Calculated properties

orthorhombic RhCo5Ir3 (space group Imm2) was studied in DFT-PBEsol (remark: doubtful), where its volume of the unit cell (Z = 2) equals 213.8 Å³ and its volume per atom equals 11.88 Å³.
rhombohedral Ba2Ni9B6 (space group R-3c) was studied in DFT (r2SCAN), where its volume of the unit cell (hexagonal axes) equals 1238 Å³ and its number of atoms in the cell equals 102.
orthorhombic KMn4AsTe3 (space group Cmcm) was studied in r2SCAN+rVV10, where its volume of the unit cell (36 atoms) equals 980.6 Å³ and its volume per atom equals 27.24 Å³.
trigonal Pt2Se3Te (space group P3m1) was studied in optPBE-vdW, where its volume of the unit cell equals 138.1 Å³ and its number of formula units Z equals 1.
monoclinic Ta2VMoP4 (space group Pm) was studied in PET-OMAD-S (machine-learned potential), where its volume of the unit cell (Z = 1) equals 117.9 Å³.
monoclinic Ag2CuSn (space group Pm) was studied in DFT (r2SCAN), where its volume of the unit cell (8 atoms) equals 138.6 Å³.
tetragonal TeMoO6 (space group P4/mbm) was studied in DFT (r2SCAN), where its volume of the unit cell equals 205.7 Å³ and its number of atoms in the cell equals 16.
tetragonal BaCaTi2O6 (space group P4/mmm) was studied in MACE-MPA-0+D3(BJ) (machine-learned potential), where its volume of the unit cell equals 121.9 Å³ and its number of formula units Z equals 1.
monoclinic Ti3RhCo5Ir3 (space group P2/m) was studied in DFT-PBEsol (remark: doubtful: two programs disagree under PBEsol), where its volume of the unit cell (12 atoms) equals 148.7 Å³.
trigonal strontium zinc niobate (space group P-3m1) was studied in DFT-PBEsol, where its volume of the unit cell equals 191.8 Å³ and its number of formula units Z equals 1.
Y3C2 (space group C2/m) was studied in DFT (r2SCAN), where its volume of the unit cell equals 410.8 Å³, its number of formula units Z equals 4 and its volume per atom equals 20.54 Å³.
Within DFT (r2SCAN), trigonal HfZr2C3 (space group P3m1) is found to have a volume of the unit cell of 97.61 Å³ and a number of atoms in the cell of 6.
wurtzite indium monoantimonide (space group P63mc) was studied in DFT (LDA), where its volume of the unit cell (Z = 2) equals 134.8 Å³.
demicheleite-(Cl) (bismuth thiochloride) was studied in MACE-MPA-0+D3(BJ) (machine-learned potential) (remark: doubtful: it relaxed to a cell whose proportions differ from the given one's by over 8%), where its volume of the unit cell (12 atoms) equals 315.9 Å³.
Within r2SCAN+rVV10, BaVO2H (space group P4/mmm) is found to have a volume of the unit cell of 61.97 Å³ and a number of formula units Z of 1.
Cd3HgZn3S7 (space group R3m) was studied in PET-MAD-S 1.6 (machine-learned potential), where its volume of the unit cell (hexagonal axes) equals 961.5 Å³, its number of atoms in the cell equals 42 and its volume per atom equals 22.89 Å³.
hcp elemental rhodium was studied in DFT (LDA), where its volume of the unit cell equals 26.56 Å³ and its number of atoms in the cell equals 2.
Within DFT-PBEsol, tetragonal Y2CuInC (space group P4/mmm) is found to have a volume of the unit cell of 95.87 Å³ and a number of formula units Z of 1.
hexagonal Ni4InSb (space group P-6m2) was studied in PET-OMat-S (machine-learned potential), where its volume of the unit cell (6 atoms) equals 83.89 Å³.
Within DFT (LDA), tetragonal MgZnSe2 (space group I-42d) is found to have a volume of the unit cell of 373.8 Å³ and a number of atoms in the cell of 16.
trigonal CdZn3O4 (space group P3m1) was studied in DFT (r2SCAN), where its volume of the unit cell equals 102.4 Å³ and its number of formula units Z equals 1.
MgHfPtZn (space group F-43m) was studied in DFT (LDA), where its volume of the unit cell (Z = 4) equals 256.4 Å³ and its volume per atom equals 16.03 Å³.
Within DFT (r2SCAN), triclinic Cu7GaAl4 (space group P-1) is found to have a volume of the unit cell of 152.5 Å³ and a number of formula units Z of 1.
rhombohedral Sr3Bi2O4Te2 (space group R-3m) was studied in r2SCAN+D3(BJ), where its volume of the unit cell (hexagonal axes) equals 715.6 Å³, its number of atoms in the cell equals 33 and its volume per atom equals 21.68 Å³.
tetragonal YGe2 (space group I41/amd) was studied in r2SCAN+SOC, where its volume of the unit cell (12 atoms) equals 259.6 Å³.
tetragonal SrRhGa6 (space group P4/mmm) was studied in DFT-PBEsol, where its volume of the unit cell (8 atoms) equals 150.5 Å³.
In3Ga4PAs6 (space group Cm) was studied in HISS, where its volume of the unit cell (28 atoms) equals 679.9 Å³.
Within rigid-ion Morse (force field), cubic Sr6SnO8 (space group Fm-3m) is found to have a volume of the unit cell (60 atoms) of 1053 Å³.
Within DFT (r2SCAN), magnetite (triiron tetraoxide) (space group Fd-3m) is found to have a volume of the unit cell (Z = 8) of 583.0 Å³.
Within PET-OMat-S (machine-learned potential), In4NP3 (space group Cm) is found to have a volume of the unit cell (Z = 2) of 376.2 Å³ and a volume per atom of 23.52 Å³.
Within DFT (r2SCAN), beta-trizinc diphosphate (space group P21/c) is found to have a volume of the unit cell of 606.3 Å³ and a number of atoms in the cell of 52.
Within DFT (r2SCAN), cubic perovskite CsHgCl3 is found to have a volume of the unit cell of 151.0 Å³ and a number of atoms in the cell of 5.